TiNb2MoN4 (titanium niobium molybdenum nitride) in P3m1 by PET-OMat-S (machine-learned potential) => unit cell volume 84.15 Å³, number of atoms in the cell 8
Pt2NiAgAl6 in P3m1 by PBEsol => unit-cell volume (10 atoms) 156.1 Å³
Sn2Si3 (tin silicide) in R3m by r2SCAN+SOC => cell volume (hexagonal axes) 771.1 Å³, number of formula units Z 6, volume per atom 25.70 Å³
ordered Mg0.2Cd0.8Se0.4Te0.6 in I-4m2 by LDA => unit cell volume (20 atoms) 613.5 Å³
CdAg2SiS2Te2 in Fmm2 by PET-OMAD-S+D3(BJ) (machine-learned potential) => volume of the conventional unit cell (32 atoms) 796.2 Å³
LiAsSe2 in Cc by PW91 => unit cell volume 358.6 Å³, number of formula units Z 4, volume per atom 22.41 Å³
titanium digermanide in I4/mmm by PBEsol => unit cell volume 100.3 Å³, number of formula units Z 2
chalcostibite copper antimony disulphide by BLYP => cell volume (16 atoms) 385.0 Å³
Rb2N3I in P4/mbm by r2SCAN+rVV10 => unit cell volume 306.4 Å³, number of atoms in the cell 12
Mg2CdZnO4 (magnesium cadmium zinc oxide) in R-3m by SevenNet-0 (machine-learned potential) => unit cell volume (hexagonal axes) 258.7 Å³, number of formula units Z 3, volume per atom 10.78 Å³
In3AsN2 in Cmc2_1 by r2SCAN => unit cell volume (24 atoms) 455.0 Å³, volume per atom 18.96 Å³
CuMgF6 in R-3 by r2SCAN => unit cell volume (hexagonal axes, Z = 3) 271.0 Å³
NbZr2O2N3 in Cmcm by r2SCAN => cell volume V 439.7 Å³, number of formula units Z 4
strontium gallium sulfide in Cccm by r2SCAN => unit cell volume (Z = 4) 668.4 Å³, volume per atom 23.87 Å³
InSbSe in Cm by r2SCAN+D3(BJ) => cell volume V 403.7 Å³, number of atoms in the cell 12, volume per atom 33.64 Å³
MgCdSn2O6 in R3 by r2SCAN => unit-cell volume (hexagonal axes) 355.4 Å³, number of atoms in the cell 30
W3Si2 (tungsten silicide) in I4/mmm by r2SCAN => unit cell volume (Z = 2) 144.1 Å³, volume per atom 14.41 Å³
RbMnSb (rubidium manganese antimonide) in P4/nmm by BEEF-vdW => volume of the conventional unit cell (6 atoms) 196.7 Å³
AlGaO3 (aluminum gallium oxide) in R3c by SevenNet-l3i5 (machine-learned potential) => unit cell volume (hexagonal axes) 281.3 Å³, number of formula units Z 6
CrThS3 (chromium thorium sulfide) in Pnma by r2SCAN+rVV10 => unit cell volume 410.0 Å³, number of atoms in the cell 20, volume per atom 20.50 Å³
ordered Hg0.5Zn0.5S in P3m1 by revPBE => conventional cell volume (4 atoms) 98.61 Å³
BaLaMnH6 (barium lanthanum manganese hydride) in F-43m by r2SCAN => unit cell volume 435.6 Å³, number of atoms in the cell 36
NiPdPb2O8 (nickel palladium lead oxide) in Imm2 by r2SCAN => unit cell volume (24 atoms) 284.2 Å³
KNbO3 in R-3 by optB88-vdW => volume of the unit cell (hexagonal axes, 30 atoms) 460.8 Å³, volume per atom 15.36 Å³
LiCuC2 (lithium copper carbide) in P4/mmm by PBEsol => unit cell volume (4 atoms) 53.99 Å³
fcc elemental ruthenium by PBE => cell volume V (4 atoms) 55.25 Å³, volume per atom 13.81 Å³
ZrTiSi (zirconium titanium silicide) in Fmmm by PET-OMat-S (machine-learned potential) => unit cell volume 421.1 Å³, number of formula units Z 8
indium monochloride in I4/mmm by r2SCAN+rVV10 => conventional cell volume (Z = 4) 262.7 Å³, volume per atom 32.84 Å³
cerium dodecaboride in Fm-3m by r2SCAN => unit cell volume (Z = 4) 428.0 Å³, volume per atom 8.230 Å³
SrYAl3Ga intermetallic in R3m by vdW-DF2 => volume of the conventional unit cell (hexagonal axes, Z = 3) 408.1 Å³, volume per atom 22.67 Å³
Zn4Te3S in P-43m by PBE+D3(BJ) => conventional cell volume 209.1 Å³, number of formula units Z 1
InAl2P3 in Pmm2 by PBE => volume of the conventional unit cell (12 atoms) 270.3 Å³